{"formula": "KNa2Sb", "sg": "Fm-3m", "xc": "the Wannier-Mott model (on r2SCAN's masses and permittivity)", "Wannier–Mott exciton Rydberg energy Ry* [eV]": 0.029, "Wannier exciton Bohr radius a_X [Å]": 37.2}
{"formula": "CuScS₂", "sg": "#156", "xc": "the Wannier-Mott model (on r2SCAN's masses and permittivity)", "Wannier–Mott exciton Rydberg energy Ry* [eV]": 0.066, "Wannier exciton Bohr radius a_X [Å]": 11.6}